| Formula | Space group | Method | Reflectance (450 nm) [%] | Reflectance (550 nm) [%] | Reflectance (633 nm) [%] | Reflectance (650 nm) [%] |
|---|---|---|---|---|---|---|
| Mg6NiPd5 | Cmmm | DFT-r2SCAN | 53 | 64 | 67 | 68 |
| SrNiO3 | Pm-3m | r²SCAN+U | 28 | 26 | 46 | 46 |
| HfNiPTa | #11 | DFT-r2SCAN | 45 | 44 | 48 | 49 |
| BaCa₂In₄Sr | #166 | DFT-r2SCAN | 62 | 59 | 65 | 66 |
| SrRh | P63/mmc | DFT-r2SCAN | 54 | 50 | 49 | 49 |
| LaMg₅Pd₂ | #71 | DFT-r2SCAN | 63 | 70 | 74 | 75 |
| Mg₃Pd₂Zn₉ | #71 | DFT-r2SCAN | 70 | 75 | 75 | 75 |
| Pd₇Sb₂Zn | #139 | DFT-r2SCAN | 56 | 60 | 62 | 63 |
| PaIrPd2 | P4/mmm | DFT-r2SCAN | 49 | 53 | 53 | 52 |
| FeNi₃ | #139 | DFT-r2SCAN | 68 | 67 | 66 | 65 |
| Pd₃Pt₂Zn₃ | #71 | DFT-r2SCAN | 59 | 63 | 63 | 62 |
| InMg₅Pd₆ | #71 | DFT-r2SCAN | 47 | 61 | 71 | 73 |
| LaY4S5 | Immm | DFT-r2SCAN | 35 | 65 | 81 | 82 |
| AcGaPd | #187 | DFT-r2SCAN | 41 | 65 | 70 | 71 |
| RuScZr₂ | #99 | DFT-r2SCAN | 51 | 47 | 54 | 55 |
| Mg3NiPd2In3 | P-62m | DFT-r2SCAN | 56 | 61 | 70 | 70 |
| CuS₄Sn₂Tl | #63 | DFT-r2SCAN | 33 | 26 | 25 | 24 |
| Hf₂NPtV | #123 | DFT-r2SCAN | 51 | 47 | 50 | 50 |
| epsilon1-copper germanide | - | DFT-r2SCAN | 59 | 52 | 50 | 49 |
| CHgNbZr | #164 | DFT-r2SCAN | 47 | 50 | 53 | 55 |
| Ag₄Lu | #87 | DFT-r2SCAN | 58 | 65 | 65 | 64 |
| AuRuY₂ | #123 | DFT-r2SCAN | 45 | 54 | 54 | 55 |
| Zr2MnOs3 | R-3m | DFT-r2SCAN | 58 | 61 | 61 | 61 |
| C₃Mn₇ | #62 | DFT-r2SCAN | 50 | 51 | 51 | 51 |
| Cu₂Ga₈Pd | #12 | DFT-r2SCAN | 77 | 79 | 79 | 79 |
| La₃MgPd₁₂ | #123 | DFT-r2SCAN | 49 | 48 | 45 | 45 |
| BaGa₄PdPt₂ | #166 | DFT-r2SCAN | 34 | 61 | 68 | 68 |
| Al₂CaSi₂ | #164 | DFT-r2SCAN | 52 | 47 | 43 | 43 |
| CuGa₂PdY | #119 | DFT-r2SCAN | 32 | 59 | 75 | 78 |
| IrSn₄ | #142 | DFT-r2SCAN | 59 | 58 | 58 | 58 |
| CCuY | #12 | DFT-r2SCAN | 44 | 46 | 49 | 49 |
| CaCo₂PSi | #107 | DFT-r2SCAN | 36 | 39 | 43 | 45 |